First-principles data

compound & symmetry & functional & result \\
\hline
CsRh$_{40}$Te$_{8}$ & P4/mmm & r2SCAN+rVV10 & unit cell volume 944.7 Å³; number of atoms in the cell 49 \\
CdHg$_{2}$S$_{4}$Zn & Ama2 & r2SCAN & cell volume V 774.0 Å³; number of formula units Z 4 \\
Al$_{3}$InSc$_{4}$ & Pmma & r2SCAN & cell volume V 320.6 Å³; number of formula units Z 2 \\
PtTi & R-3m & PET-OMAD-S (machine-learned potential) & cell volume V (hexagonal axes, Z = 3) 91.15 Å³ \\
La$_{2}$NiO$_{6}$Ti & Fm-3m & r2SCAN & unit cell volume 475.6 Å³; number of formula units Z 4 \\
CsCl-type BrCs & - & r2SCAN+D3 & conventional cell volume 78.68 Å³; number of atoms in the cell 2 \\
AlN$_{2}$Sc & C2/m & PET-OMAD-S (machine-learned potential) & unit cell volume (16 atoms) 157.0 Å³ \\
hexagonal H$_{3}$LaO$_{3}$ & - & MACE-MPA-0 (machine-learned potential) & cell volume V 145.5 Å³; number of atoms in the cell 14 \\